DFT results

r2SCAN predicts that the La 3d core level of LaBi3 (space group I4/mmm) (reference: fcc lanthanum, in space group 225) has a XPS chemical shift of -0.12 eV, an initial-state shift of 0.03 eV and a final-state relaxation component of ΔBE of -0.15 eV.